Computed values

Within DFT-PBEsol, cubic Pb₄Cr [Im3̄m, no. 229] (remark: not the ground state) is found to have a total magnetic moment of 3.30 μB/formula unit.